Simulation summary

compound & symmetry & method & remark & result \\
\hline
cubic AlCr & Pm$\bar{3}$m & r2SCAN & - & site magnetic moment (max.) 3.30 μ_B; μ_0M_s 0.00 T; unsigned degree of spin polarisation at E$_{F}$ 0.00 %; energy of the lowest non-ferromagnetic order relative to the ferromagnetic state -176.8 meV per magnetic atom \\
triclinic TiAl$_{2}$InO$_{6}$ & P$\bar{1}$ & r2SCAN+U & the magnetic order is undecided & site magnetic moment (max.) 0.71 μ_B; μ_0M_s 0.10 T; energy of the lowest non-ferromagnetic order relative to the ferromagnetic state 0.0 meV per magnetic atom \\
orthorhombic GaPtCe$_{2}$ & Amm2 & r2SCAN & - & site magnetic moment (max.) 0.97 μ_B; μ_0M_s 0.00 T; unsigned degree of spin polarisation at E$_{F}$ 0.00 %; energy of the lowest non-ferromagnetic order relative to the ferromagnetic state -5 meV per magnetic atom \\
orthorhombic BiCu$_{2}$O$_{6}$P & Pnma & HSE06 & - & site magnetic moment (max.) 0.75 μ_B; μ_0M_s 0.00 T; energy of the lowest non-ferromagnetic order relative to the ferromagnetic state -10 meV per magnetic atom \\